r2SCAN+rVV10 predicts that BaCuLaSe3 (space group Pnma, #62) has a CBM effective mass of 0.63 mₑ.
r2SCAN+rVV10 gives Cl6Hg2In2Zr (space group C2/m, #12) a CBM effective mass of 0.39 mₑ.
r2SCAN+rVV10 gives C26H26F6N8O6Si (space group P-1, #2) a CBM effective mass of 7.10 mₑ.
r2SCAN+rVV10 predicts that Br6KNa5 (space group C2/m, #12) has a CBM effective mass of 0.34 mₑ.
r2SCAN+U+rVV10 predicts that F5MoOTl2 (space group I4mm, #107) has a CBM effective mass of 4.00 mₑ.
LAK predicts that KBa2BiO5 (space group Immm) (-1.5% biaxial strain in the (010) plane) has a CBM effective mass of 0.74 mₑ.
PBEsol+D3(BJ) gives AlAsIn4P4 (space group Imm2, #44) a CBM effective mass of 0.07 mₑ.
HSE gives F5GaMg (space group C2/c, #15) ((100) biaxial strain, ε = -1.2%) a CBM effective mass of 0.56 mₑ.
r²SCAN predicts that B2EuH11N (space group Pnma, #62) has a CBM effective mass of 1.60 mₑ.
r2SCAN+U predicts that Ag2AlF7Ni weberite has a CBM effective mass of 0.57 mₑ.
r²SCAN predicts that Au2Br6GeSn (space group R-3, #148) (remark: doubtful: the cell's symmetry or starting geometry may have kept it from a lower structure) has a CBM effective mass of 0.27 mₑ.
r²SCAN gives CdHgMg2Se4 (space group P31m, #157) a CBM effective mass of 0.12 mₑ.
r2SCAN+U predicts that Mg4MnO5 (space group C2/m) has a CBM effective mass of 0.37 mₑ.
r²SCAN predicts that Ag2SbSe4Y (space group P2/m, #10) has a CBM effective mass of 0.23 mₑ.
TASK predicts that Bi2FInO4 (space group C2/m, #12) has a CBM effective mass of 0.51 mₑ.
r²SCAN predicts that S4SiTe4V4 (space group F-43m, #216) has a CBM effective mass of 1.60 mₑ.
r²SCAN predicts that Be2F8RbRh (space group R-3m, #166) has a CBM effective mass of 17.00 mₑ.
SG4 gives CsCaI3 (space group Cmcm) a CBM effective mass of 0.67 mₑ.
r²SCAN gives Na3Se4Ta (space group I-42m, #121) a CBM effective mass of 1.08 mₑ.
r²SCAN predicts that CrVO4-type aluminium phosphate has a CBM effective mass of 0.46 mₑ.
r2SCAN+U predicts that O4ThU (space group R-3m, #166) has a CBM effective mass of 5.00 mₑ.
r²SCAN gives In2MgSe2Te2 (space group C2, #5) ((001) biaxial strain, ε = -2.4%) a CBM effective mass of 0.18 mₑ.
r²SCAN gives LaO6SbTi (space group P312, #149) a CBM effective mass of 1.20 mₑ.
GGA-PBEsol gives AsBaFeO6 (space group P312, #149) (remark: not the ground state) a CBM effective mass of 1.08 mₑ.
r²SCAN gives HoPS (space group Pnma, #62) a CBM effective mass of 0.29 mₑ.
r²SCAN predicts that CsNaS2Zn (space group C2/c, #15) has a CBM effective mass of 0.28 mₑ.
r2SCAN+rVV10 predicts that Ag2Al2TeSe3 (space group C2) has a CBM effective mass of 0.17 mₑ.
TASK predicts that ilmenite-type ZnSnO3 (space group R-3) (-1% uniaxial strain along [0001]) has a CBM effective mass of 0.26 mₑ.
r2SCAN+rVV10 gives C9H16DyNaO9 (space group P-1, #2) a CBM effective mass of 4.60 mₑ.
r²SCAN predicts that BaCu2ZrS4 (space group I222) has a CBM effective mass of 0.88 mₑ.
OFR2 gives Lu4O4H3F (space group Pm) (remark: doubtful) a CBM effective mass of 1.48 mₑ.
r²SCAN gives BaI5NbO16 (space group Cc, #9) a CBM effective mass of 5.00 mₑ.